Calculated properties

trigonal BaSrCu$_2$Sb$_2$ [P$\bar{3}$m1]; r²SCAN+rVV10; shear modulus μ 36.6 GPa; Young's modulus of elasticity 89.5 GPa; ν 0.22; density ρ 6.07 g/cm³; bulk modulus (K) 52.0 GPa; universal anisotropy factor A$_U$ 0.27
Cs3Nb2Br9 [P63/mmc]; r²SCAN+rVV10; shear modulus μ 9.3 GPa; Young's modulus of elasticity 23.4 GPa; ν 0.26; density ρ 4.67 g/cm³; bulk modulus (K) 16.2 GPa; universal anisotropy factor A$_U$ 0.11
V5MoSi2 [P-4m2]; r2SCAN meta-GGA; shear modulus μ 101 GPa; Young's modulus of elasticity 262 GPa; ν 0.30; density ρ 6.46 g/cm³; bulk modulus (K) 218 GPa; universal anisotropy factor A$_U$ 0.02
triclinic LaTi$_7$Ta$_8$C$_{16}$ [P$\bar{1}$]; DFT (PBEsol); shear modulus μ 187 GPa; Young's modulus of elasticity 458 GPa
trigonal RhSeF [P3m1]; r²SCAN+rVV10; shear modulus μ 31.9 GPa; Young's modulus of elasticity 81.1 GPa; ν 0.27; density ρ 6.92 g/cm³; bulk modulus (K) 47.4 GPa; universal anisotropy factor A$_U$ 2.9
Tl2Pb2Cu2GeSiO8 [P21]; r²SCAN+U; shear modulus μ 13 GPa; Young's modulus of elasticity 31 GPa
Pd8ZnAs2 [Cm]; r2SCAN meta-GGA; shear modulus μ 25.7 GPa; Young's modulus of elasticity 73.2 GPa; ν 0.42; density ρ 10.5 g/cm³; bulk modulus (K) 156 GPa; universal anisotropy factor A$_U$ 2.5
orthorhombic Ba$_5$(BO$_3$)$_3$Br [C222$_1$]; r2SCAN meta-GGA; shear modulus μ 21 GPa; Young's modulus of elasticity 58 GPa
CaLa3P4 [Pm-3m]; r²SCAN+rVV10; shear modulus μ 33.4 GPa; Young's modulus of elasticity 86.5 GPa; ν 0.30; density ρ 4.46 g/cm³; bulk modulus (K) 71.0 GPa; universal anisotropy factor A$_U$ 0.97
Zr4Ru5Ga [P4/mmm]; r2SCAN meta-GGA; shear modulus μ 90.9 GPa; Young's modulus of elasticity 236 GPa; ν 0.30; density ρ 9.41 g/cm³; bulk modulus (K) 196 GPa; universal anisotropy factor A$_U$ 0.40
rhombohedral Ba$_3$CaPdO$_6$ [R$\bar{3}$c]; r2SCAN meta-GGA; shear modulus μ 52.3 GPa; Young's modulus of elasticity 134 GPa; ν 0.28; density ρ 6.13 g/cm³; bulk modulus (K) 102 GPa; universal anisotropy factor A$_U$ 0.13
trigonal LaInTeO$_6$ [P$\bar{3}$1c]; r2SCAN meta-GGA; shear modulus μ 53.6 GPa; Young's modulus of elasticity 142 GPa; ν 0.32; density ρ 6.11 g/cm³; bulk modulus (K) 127 GPa; universal anisotropy factor A$_U$ 0.74
monoclinic Ho$_2$Mo$_3$Si$_4$ [P2$_1$/c]; r2SCAN meta-GGA; shear modulus μ 107 GPa; Young's modulus of elasticity 265 GPa; ν 0.24; density ρ 8.13 g/cm³; bulk modulus (K) 168 GPa; universal anisotropy factor A$_U$ 0.08
CaFe2Ti2(PO4)6 [R3]; r²SCAN+U; shear modulus μ 51.2 GPa; Young's modulus of elasticity 120 GPa; ν 0.17; density ρ 3.10 g/cm³; bulk modulus (K) 55.8 GPa; universal anisotropy factor A$_U$ 0.62
tetragonal Sc$_3$AgAl$_2$ [P4/mmm]; r2SCAN meta-GGA; shear modulus μ 37.2 GPa; Young's modulus of elasticity 97.0 GPa; ν 0.30; density ρ 4.20 g/cm³; bulk modulus (K) 82.4 GPa; universal anisotropy factor A$_U$ 6.4
(C2H5N4)(NO3) [Cc]; r²SCAN+rVV10; shear modulus μ 8.0 GPa; Young's modulus of elasticity 21.0 GPa; ν 0.31; density ρ 1.78 g/cm³; bulk modulus (K) 17.2 GPa; universal anisotropy factor A$_U$ 2.7
HfNb3C4 [P-3m1]; DFT (PBEsol); shear modulus μ 179 GPa; Young's modulus of elasticity 449 GPa
hexagonal V$_2$AuC [P6$_3$/mmc]; r2SCAN meta-GGA; shear modulus μ 96.0 GPa; Young's modulus of elasticity 249 GPa; ν 0.30; density ρ 10.4 g/cm³; bulk modulus (K) 203 GPa; universal anisotropy factor A$_U$ 0.25
orthorhombic Na$_4$B$_5$C$_5$ [Ima2]; r2SCAN meta-GGA; shear modulus μ 73 GPa; Young's modulus of elasticity 184 GPa
orthorhombic TaNb$_3$W$_4$ [Pmmm]; r2SCAN meta-GGA; shear modulus μ 75.1 GPa; Young's modulus of elasticity 204 GPa; ν 0.36; density ρ 14.8 g/cm³; bulk modulus (K) 245 GPa; universal anisotropy factor A$_U$ 0.32
monoclinic Ba$_2$In$_2$Ga [C2/m]; r2SCAN meta-GGA; shear modulus μ 18.8 GPa; Young's modulus of elasticity 46.6 GPa; ν 0.24; density ρ 5.31 g/cm³; bulk modulus (K) 29.4 GPa; universal anisotropy factor A$_U$ 0.41
trigonal InGaTe [P3m1]; r²SCAN+rVV10; shear modulus μ 21.2 GPa; Young's modulus of elasticity 53.1 GPa; ν 0.25; density ρ 6.45 g/cm³; bulk modulus (K) 34.3 GPa; universal anisotropy factor A$_U$ 2.6
monoclinic Li$_8$Zr$_7$N$_{12}$ [C2/m]; r2SCAN meta-GGA; shear modulus μ 121 GPa; Young's modulus of elasticity 289 GPa
tetragonal Bi$_3$O$_2$SeSCl [I4mm]; r²SCAN+rVV10; shear modulus μ 27 GPa; Young's modulus of elasticity 71 GPa